| formula | symmetry | theory | remark | result |
|---|---|---|---|---|
| Ca3Ru2Tc2O12 | P1 | r2SCAN | - | unit cell volume 221.9 Å³; number of formula units Z 1 |
| NaSnBr3 | R3c | r²SCAN+rVV10 | - | unit cell volume (hexagonal axes, Z = 6) 972.3 Å³; volume per atom 32.41 Å³ |
| SrHfO3 | Amm2 | PBEsol | doubtful | unit cell volume 137.0 Å³; number of formula units Z 2 |
| InPd4Bi3 | Imm2 | PBEsol | - | unit cell volume 342.9 Å³; number of atoms in the cell 16 |
| CdHgZn4S4Se2 | Cm | PBEsol | - | unit cell volume (Z = 2) 526.4 Å³; volume per atom 21.93 Å³ |
| HfZrO4 | P21 | MACE-MPA-0 (machine-learned potential) | - | unit cell volume (12 atoms) 138.5 Å³ |
| beta1-Ni3Si | - | PET-OMat-S (machine-learned potential) | - | unit cell volume (Z = 1) 42.87 Å³; volume per atom 10.72 Å³ |
| IrCuZnGa | I-4m2 | PBEsol | - | unit cell volume (8 atoms) 105.4 Å³ |
| Ba8Sr7MgTi16O48 | I4/mmm | r²SCANh | - | unit cell volume 1947 Å³; number of atoms in the cell 160; volume per atom 12.17 Å³ |
| BaPtSn3 | I4mm | HSE06 | - | unit cell volume 269.1 Å³; number of formula units Z 2; volume per atom 26.91 Å³ |
| Ca5MgSSe5 | Cm | PET-OMat-S+D3(BJ) (machine-learned potential) | - | unit cell volume 575.8 Å³; number of formula units Z 2 |
| α-FeF3 | - | r2SCAN | - | unit cell volume (hexagonal axes) 307.9 Å³; number of atoms in the cell 24 |
| InGa3O6 | R3 | CHGNet 0.3.0 (machine-learned potential) | - | unit cell volume (hexagonal axes) 323.4 Å³; number of formula units Z 3 |
| tetragonal ZnF2 | - | PBE | - | unit cell volume (6 atoms) 73.48 Å³ |
| CoGa2Se4 | P-3m1 | r²SCAN+rVV10 | - | unit cell volume 154.6 Å³; number of formula units Z 1; volume per atom 22.09 Å³ |
| Sr2ScF7 | P21/c | r2SCAN | - | unit cell volume 544.4 Å³; number of atoms in the cell 40; volume per atom 13.61 Å³ |
| BaCN2 | R-3m | PBEsol | - | unit cell volume (hexagonal axes) 238.8 Å³; number of formula units Z 3; volume per atom 19.90 Å³ |
| NiThN2 | I4/mcm | r2SCAN | - | unit cell volume 204.8 Å³; number of formula units Z 4 |
| Pt2GeSi | P21/m | SevenNet-l3i5 (machine-learned potential) | - | unit cell volume 130.2 Å³; number of formula units Z 2 |
| La2Co3Ir3Rh4 | Imm2 | MACE-MPA-0 (machine-learned potential) | - | unit cell volume (Z = 2) 407.4 Å³; volume per atom 16.97 Å³ |
| BaBe2As2 | I4/mcm | r²SCAN+rVV10 | - | unit cell volume 464.6 Å³; number of formula units Z 4 |
| MoSn2 | I4/mcm | r2SCAN | - | unit cell volume (Z = 4) 249.4 Å³ |
| PMCA Cu2ZnSnS4 | - | LDA | - | unit cell volume 151.1 Å³; number of formula units Z 1 |
| Cs2HfF6 | P-3m1 | PET-MAD-S 1.6 (machine-learned potential) | - | unit cell volume (Z = 1) 174.1 Å³ |
| PbGeS2 | Pmc21 | rev-vdW-DF2 | - | unit cell volume (8 atoms) 186.8 Å³ |
| CaAl2Si2-type BaMg2As2 | - | r²SCAN+rVV10 | - | unit cell volume (Z = 1) 133.6 Å³ |
| InGaAs2O8 | Immm | MACE-MPA-0 (machine-learned potential) | - | unit cell volume 260.4 Å³; number of formula units Z 2 |
| Gd4NiGa | F-43m | PBE+U | - | unit cell volume (96 atoms) 2463 Å³ |
| Co3PdTe8 | C2/m | r2SCAN | - | unit cell volume 570.6 Å³; number of atoms in the cell 24 |
| Mn2VSi | F-43m | PBEsol | doubtful | unit cell volume 182.4 Å³; number of atoms in the cell 16; volume per atom 11.40 Å³ |
| Sr2LaSc4Sb4S3 | I4/mmm | r2SCAN | - | unit cell volume (28 atoms) 728.3 Å³; volume per atom 26.01 Å³ |
| Sr3(AsO4)2 | R-3m | r²SCAN+rVV10 | - | unit cell volume (hexagonal axes, Z = 3) 534.7 Å³; volume per atom 13.71 Å³ |